Computed values

We ran r2SCAN meta-GGA on the CsCl-type RuSi (111) surface (top layer Si, then Ru) and found that its work function is 5.06 eV.
We ran BEEF-vdW on TiTaAl2 (space group Cmmm) and found that its volume is 16.5 Å³/atom.
We ran r2SCAN meta-GGA on BaAu4In2 (space group I4/mcm) and found that its field gradient Vzz (Ba) is 21.3 ×10²¹ V/m², its field gradient's asymmetry (Ba) is 0.00, its quadrupole coupling size (Ba) is 122 MHz, its highest NQR line (Ba) is 60.9 MHz, its field gradient Vzz (In) is -10.9 ×10²¹ V/m² and its field gradient's asymmetry (In) is 0.13.
We ran HSE06 hybrid DFT on NiSi0.5Ge0.5(10-1)//Si0.5Ge0.5(111) interface, B on Ge/Si site (1.88×10¹⁴ cm⁻²) (remark: an idealized interface; the same calculation in r2SCAN failed its lab check) and found that its segregation energy (from the interior of Si0.5Ge0.5) is -0.77 eV, its segregation energy (from the interior of NiSi0.5Ge0.5) is -1.15 eV and its partition energy (inside NiSi0.5Ge0.5 less inside Si0.5Ge0.5) is 0.38 eV.
When La3Au2N (space group Cmcm) is calculated with r2SCAN meta-GGA, the electrons per atom (filled shells, La 5d) is 1.9, the band centre from the Fermi level (filled shells, La 5d) is -2.48 eV, the electrons per atom (filled shells, La 4f) is 0.2, the band centre from the Fermi level (filled shells, La 4f) is -2.50 eV, the electrons per atom (filled shells, Au 5d) is 9.6 and the band centre from the Fermi level (filled shells, Au 5d) is -4.87 eV.
When Sc2IrGa (space group Fm-3m) is calculated with r2SCAN meta-GGA, the states at the Fermi level is 0.44 per eV per atom.
We ran r2SCAN meta-GGA on MgCu3 (space group P63/mmc) and found that its elastic constant (C11) is 156 GPa, its elastic constant (C12) is 90.3 GPa, its elastic constant (C13) is 66.0 GPa, its elastic constant (C33) is 218 GPa and its elastic constant (C44) is 31.3 GPa.
We ran r2SCAN meta-GGA on Sr2ScTeO6 (space group R-3) and found that its states at the Fermi level per eV per atom of its element (Sr 4d) is 0.012, its states at the Fermi level per eV per atom of its element (Sc 3d) is 0.27, its states at the Fermi level per eV per atom of its element (Te 5s) is 0.88, its states at the Fermi level per eV per atom of its element (Te 5p) is 0.012 and its states at the Fermi level per eV per atom of its element (O 2p) is 0.26.
When Rb2ScSi4O10F (space group P21/m) is calculated with r2SCAN meta-GGA, the field gradient Vzz (Sc) is 4.41 ×10²¹ V/m², the field gradient's asymmetry (Sc) is 0.09, the quadrupole coupling size (Sc) is 23.4 MHz and the highest NQR line (Sc) is 5.02 MHz.
We ran r2SCAN meta-GGA on Mg6RhAu3 (space group P21/m) and found that its states at Fermi level with spin-orbit coupling is 0.28 per eV per atom.
We ran r2SCAN meta-GGA on ScAg8Zn4 (space group I4/mmm) and found that its field gradient Vzz (Sc) is 0.20 ×10²¹ V/m², its field gradient's asymmetry (Sc) is 0.00, its quadrupole coupling size (Sc) is 1.08 MHz, its highest NQR line (Sc) is 0.231 MHz, its field gradient Vzz (Zn) is -2.26 ×10²¹ V/m² and its field gradient's asymmetry (Zn) is 0.14.
When AgMn2InSe4 (space group I-42m) is calculated with r2SCAN+rVV10, the elastic constant (C11) is 65.3 GPa, the elastic constant (C12) is 49.1 GPa, the elastic constant (C13) is 48.8 GPa, the elastic constant (C33) is 63.2 GPa, the elastic constant (C44) is 18.0 GPa and the elastic constant (C66) is 19.0 GPa.
When R-3c Ti2O3(0001) on P-421m BaSe3(100) is calculated with r2SCAN+rVV10 with HSE06 band edges (remark: this method failed a lab check: a barrier's change between two metals on one substrate), the electron barrier is 0.35 eV and the hole barrier is 1.50 eV.
We ran r2SCAN+U+rVV10 on Fr2MoI6 (space group Fm-3m) and found that its formation energy is -0.98 eV/atom.
We ran r2SCAN meta-GGA on CaGe2P2 (space group P42mc) and found that its energy above hull is 94 meV/atom, its cohesive energy is 3.81 eV/atom and its density is 3.67 g/cm³.
We ran r2SCAN+U on TbYCr2O8 (space group F222) (remark: 4f levels left out) and found that its energy above hull is 0.0 meV/atom, its density is 5.02 g/cm³ and its net moment without 4f moments is 2 μB per formula unit.
When GdRu2SiP (space group I4mm) is calculated with r2SCAN meta-GGA, the net magnetic moment is 0.00 μB/atom.
We ran r2SCAN meta-GGA on La2Cu2Al (space group C2/c) and found that its field gradient Vzz (La) is 8.92 ×10²¹ V/m², its field gradient's asymmetry (La) is 0.81, its quadrupole coupling size (La) is 44.4 MHz, its highest NQR line (La) is 8.85 MHz, its field gradient Vzz (Cu) is 6.88 ×10²¹ V/m² and its field gradient's asymmetry (Cu) is 0.24.
When CoRhBi (space group F-43m) (double counting: fixed, bands: r2scan, kelvin: 600) is calculated with r2SCAN+DMFT at 600 K with a fixed double counting, the magnetic ions' share of the states at the poorer edge of the gap by DMFT, taken as 0 if there is no gap or a wide band sets it is 0.00 %.
When the InSbSe2 (01-18) surface (space group R-3m) is calculated with r2SCAN+rVV10 (remark: perhaps lowered by a distortion), the surface energy is 0.33 J/m2.
We ran r2SCAN meta-GGA on Ba10(PO4)6S (space group P-3) and found that its mean on site force constant (Ba) is 101 N/m, its mean on site force constant (P) is 984 N/m, its mean on site force constant (O) is 299 N/m and its mean on site force constant (S) is 76 N/m.
We ran r2SCAN meta-GGA on RbHgGaF6 (space group P312) and found that its mean Bader charge (Rb) is 0.94 e, its mean Bader charge (Hg) is 1.34 e, its mean Bader charge (Ga) is 2.19 e and its mean Bader charge (F) is -0.74 e.
We ran r2SCAN meta-GGA on Nb2IrPd (space group P4/mmm) and found that its mean Bader basin volume (Nb) is 13.6 Å³, its mean Bader basin volume (Ir) is 18.6 Å³ and its mean Bader basin volume (Pd) is 18.3 Å³.
When Sc5AgGa2 (space group I4/mcm) is calculated with r2SCAN meta-GGA (remark: metallic, and in good metals electrons carry most of the heat), the bulk over shear modulus is 2.18, the longitudinal sound speed is 5.13 km/s, the transverse sound speed is 2.74 km/s, the mean sound speed is 3.06 km/s, the Debye temperature is 329 K and the minimum lattice thermal conductivity is 0.77 W/(m K).
When KNpO2(CO3) (space group P63/mmc) is calculated with r2SCAN+U, the electrons per atom (filled shells, K 3p) is 6.0, the band centre from the valence band top (filled shells, K 3p) is -12.79 eV, the electrons per atom (filled shells, Np 6d) is 1.5, the band centre from the valence band top (filled shells, Np 6d) is -4.23 eV, the electrons per atom (filled shells, Np 5f) is 3.9 and the band centre from the valence band top (filled shells, Np 5f) is -1.25 eV.
We ran r2SCAN meta-GGA on BaCaIr2Ge6 (space group Amm2) (remark: without LO-TO splitting) and found that its highest zone-center phonon frequency is 246 cm-1.
When Sc4CSeS2 (space group P-1) (under biaxial strain of -1.2% in the (001) plane) is calculated with DFT (PBEsol), the density of states within about 0.4 eV of the Fermi level is 0.312 states/eV per atom, the energy relative to the unstrained cell is 3.299 meV/atom and the mean in-plane stress, positive in tension is -2.695 GPa.
We ran r2SCAN meta-GGA on Se substituting for P in BaSrPd2P2 (space group P-3m1) (1 in 8) (remark: doubtful) and found that its substitution energy is -0.91 eV.
When Na3MnBr6 (space group C2/c) is calculated with r2SCAN+U+rVV10, the mean Bader charge (Na) is 0.87 e, the mean Bader charge (Mn) is 1.44 e and the mean Bader charge (Br) is -0.68 e.
When NiAl(110) on HfO2(−111) (baddeleyite structure) is calculated with r2SCAN+rVV10 (remark: this method failed a lab check: a work of adhesion's change between two substrates), the work of separation is 1.02 J/m², the work of adhesion (at most twice the metal's surface energy) is 1.02 J/m² and the contact angle is 119 degrees.
We ran r2SCAN+rVV10 on Sr2YTe3 (space group C2/m) and found that its states at the Fermi level per eV per atom of its element (Sr 4d) is 0.38, its states at the Fermi level per eV per atom of its element (Y 4d) is 1.22, its states at the Fermi level per eV per atom of its element (Te 5s) is 0.003 and its states at the Fermi level per eV per atom of its element (Te 5p) is 0.055.
When the 119Sn Mössbauer spectrum of SrSnSe2 (space group P21/c) is calculated with r2SCAN+rVV10, the isomer shift against CaSnO3 or SnO2 (Sn) is 3.24 mm/s, the quadrupole splitting (Sn) is 0.91 mm/s, the field gradient Vzz (Sn) is -10.9 ×10²¹ V/m² and the field gradient's asymmetry (Sn) is 0.23.